DFT results

| Compound | Symmetry | Case | Theory | Remark | Result |
|---|---|---|---|---|---|
| orthorhombic Mg5Ag2 | Ibam | - | DFT (r2SCAN) | metallic, and in good metals electrons carry most of the heat | Pugh's ductility index (B/G) 3.49; speed of longitudinal sound waves 4.31 km/s; shear sound velocity 1.96 km/s; average sound velocity 2.21 km/s; Debye temperature (ΘD) 241 K; minimum lattice contribution to the thermal conductivity 0.62 W/(m·K) |
| monoclinic UO2(H2AsO4)2·H2O | C2/c | positive charge carriers (holes) | r²SCAN + SOC | The holes are so heavy that they may hop rather than move in bands, which the calculation assumes | 600 K Seebeck coefficient when doped to 1e+18 carriers per cubic centimeter 740 μV K⁻¹; 600 K Seebeck coefficient when doped to 1e+19 carriers per cubic centimeter 542 μV K⁻¹; 600 K Seebeck coefficient when doped to 1e+20 carriers per cubic centimeter 343 μV K⁻¹; 600 K Seebeck coefficient when doped to 1e+21 carriers per cubic centimeter 142 μV K⁻¹ |
| tetragonal Mg2Au3Bi | P4/mmm | - | DFT (r2SCAN) | - | ΔEf -0.4 eV atom⁻¹ |
| Co3Ag4Cu | P2/m | - | PET-OMat-S (machine-learned potential) | - | wavenumber of the lowest-lying optical phonon at the Brillouin zone centre (negative if imaginary) -28.16 1/cm |
| Ca3Ag2Ga | P4/mmm | - | HISS | - | density of states within about 0.2 eV of the Fermi energy 0.530 states/eV per atom |
| orthorhombic Rb2Pt3Se2S2 | Cmmm | 2/2 SL | optB88-vdW | - | electron effective mass m* 0.78 m₀ |
| two-layer NbOI2 | - | - | r²SCAN+rVV10 | - | interlayer separation energy 0.249 J/m2; shear stiffness 17.4 GPa/nm; z_min(upper-layer nuclei) − z_max(lower-layer nuclei) 2.84 Å |
| tetragonal MgCdSn2As4 | I-4 | T/K = 300 | r²SCAN+rVV10 | - | lattice component of thermal conductivity (κl) 7.5 W/(m·K); lattice thermal conductivity without isotope scattering 7.6 W/(m·K); polycrystalline lattice thermal conductivity (100 nm grain size) 3.0 W/(m·K); lattice thermal diffusivity (D_lat) 5.3 mm²/s; constant-volume heat capacity 1.41 MJ/(m³ K); anharmonic phonon line width in % of frequency (heat-capacity-weighted average) 0.98 |
| Zr2SnC MAX phase | P63/mmc | - | DFT (r2SCAN) | - | N(EF) including spin-orbit coupling 0.39 per eV per atom |
| rhombohedral CaY2ZrO6 | R3 | antisite Y on the Zr sublattice | r²SCAN with HSE06 band edges | further charges may be stable | no. of unpaired electrons for defect charge 0 1; no. of unpaired electrons for defect charge -1 0.00 |
| tetragonal Sr10Sb4O3 | I4/mmm | - | Eliashberg theory (on r²SCAN's linear response, with PBEsol's spin-orbit correction) | - | Sommerfeld coefficient γ (r2SCAN, SOC-corrected where applicable) 18.28 mJ/(mol K²); anisotropic Migdal–Eliashberg critical temperature Tc (r²SCAN, SOC-corrected where applicable) 0.0 K; electron-phonon mass enhancement parameter λ at the r2SCAN level, after any spin-orbit coupling correction 0.31; Tc from the isotropic Eliashberg equations using r2SCAN with any SOC correction applied 0.0 K; product λ⟨ω²⟩ of EPC constant and mean square phonon frequency 73.4 meV²; r2SCAN logarithmically averaged phonon energy ħω_log, with the spin-orbit coupling correction if any 10.6 meV |
| HoB12 | Fm-3m | (001) surface, 7.4 Å film | DFT-PBEsol | - | magnetization M 0.3 Bohr magnetons per atom |
| tetragonal Ag2GaBS4 | I-4 | vacant B site | r²SCAN with HSE06 band edges | - | no. of unpaired electrons for defect charge +2 1; no. of unpaired electrons for defect charge +1 0.00; no. of unpaired electrons for defect charge -1 0.00; no. of unpaired electrons for defect charge -3 0.00 |
| trigonal WNbSeTe3 | P3m1 | - | rev-vdW-DF2 | - | density of states within about 0.4 eV of the Fermi energy 0.517 states/eV per atom |
| YFeSn | P4/nmm | on the lattice of YFeGe | DFT-PBEsol | - | density of states within about 0.2 eV of the Fermi energy 1.015 states/eV per atom; spin polarisation near the Fermi level -37.51 %; largest local magnetic moment (spin contribution) 0.475 μB |
| InGa4P3Sb2 | R3m | - | SevenNet-l3i5 (machine-learned potential) | - | G_Hill 28.25 GPa; Young's modulus (Voigt–Reuss–Hill average) 72.42 GPa; elastic modulus C11 97.03 GPa; elastic modulus C12 37.42 GPa; elastic modulus C13 32.04 GPa; elastic modulus C33 100.3 GPa |
| orthorhombic La2MgZnSe5 | Cmc2_1 | - | DFT (r2SCAN) | - | spontaneous electric polarisation (Ps) 29.8 μC/cm²; upper-bound estimate of the polarization reversal barrier Eb 62.1 meV per atom; polar well depth ΔE per atom (upper bound) 62.1 meV per atom; upper bound on the ideal switching field 38.2 MV/cm; E_nonpolar − E_polar 62.1 meV per atom |
| tetragonal HfGeS | P4/nmm | - | DFT (r2SCAN) | - | Drude plasma frequency 3.1 eV; root-mean-square Fermi velocity 0.69 ×10⁶ m/s; Allen–Dynes logarithmically averaged phonon energy 20 meV; ħω̄_2 23 meV; EPC constant λ × second moment of the phonon energy ⟨ω²⟩ 88 meV²; phonon energy ħω where cumulative λ(ω) reaches λ/2 19 meV |
| hexagonal TiNb3Te6 | P6_322 | - | hybrid DFT (HSE06) | - | theoretical VBM–CBM gap 0.0 eV |
| V3Cr2Ru | P4/mmm | - | DFT (r2SCAN) | - | logarithmic derivative of the magnetic moment with respect to volume 5.72; hydrostatic bulk modulus 172 GPa |
| tetragonal SrMgZrPt2 | I-4m2 | - | DFT (r2SCAN) | - | ratio of absorption cross-section to particle volume for a small sphere suspended in water at wavelengths of 400 to 700 nm 17 μm²/μm³; ratio of absorption cross-section to particle volume for a small sphere suspended in water at wavelengths of 700 to 1350 nm 8.3 μm²/μm³ |
| tetragonal MgMoNi2C | P4/mmm | - | DFT-PBEsol | without LO-TO splitting | maximum zone-center phonon frequency (no LO-TO splitting) 612 1/cm |
| LaYSc2Au4In4 | C2/m | - | DFT-PBEsol | - | ΔEf -0.7 eV atom⁻¹ |
| monoclinic La8Co2S | C2/m | - | DFT (r2SCAN) | - | magnetization M 0.0 Bohr magnetons per atom |